{"compound": "Pd₃Cu₂Ag", "space_group": "P4/mmm", "method": "r2SCAN meta-GGA", "C_abs/V of a small sphere in water (400–700 nm) [μm²/μm³]": 21, "C_abs/V of a small sphere in water (700–1350 nm) [μm²/μm³]": 5.3}
{"compound": "HfZrSi2", "space_group": "P4/mmm", "system": "+3% uniaxial strain along [100]", "method": "DFT (PBEsol)", "lowest zone-centre optic mode frequency (negative when imaginary) [cm^-1]": 89.57}
{"compound": "Fe₇InN₂", "space_group": "Fm-3m", "system": "Zn(In), 1 in 4", "method": "r2SCAN meta-GGA", "substitution energy E_sub [eV]": -0.63}
{"compound": "SrLaGa", "space_group": "Cmcm", "method": "r2SCAN meta-GGA", "n(Ga 4p) per atom summed over filled states": 2.2, "occupied Ga 4p band centre relative to E_F [eV]": -1.45}